At the GGA-PBEsol level, TiNi4Ga (C2/m) shows a cell volume (12 atoms) of 138.9 Å³.
At the GGA-PBE level, CoPd3GeSi3 (Pm) shows a unit cell volume of 116.3 Å³ and a number of atoms in the cell of 8.
According to MACE-MPA-0 (machine-learned potential), Ge3Sn (P3m1) has a unit cell volume of 209.8 Å³, a number of formula units Z of 2 and a volume per atom of 26.22 Å³.
According to r2SCAN+D3(BJ), PtZrS₂Se₂ (Pm, #6) has a conventional cell volume (6 atoms) of 132.0 Å³ and a volume per atom of 21.99 Å³.
At the optB88-vdW level, BAs (P6₃/mmc, #194) shows a unit cell volume (Z = 2) of 75.14 Å³.
At the r²SCAN level, Sn₂SiGe₃ (Imm2, #44) shows a unit-cell volume (Z = 2) of 314.2 Å³.
At the BEEF-vdW level, Cu₂BaSe₂ (Pnma, #62) shows a volume of the unit cell (20 atoms) of 456.2 Å³ and a volume per atom of 22.81 Å³.
According to r²SCAN, hR24-WB₃ has a unit cell volume (hexagonal axes) of 219.3 Å³ and a number of atoms in the cell of 24.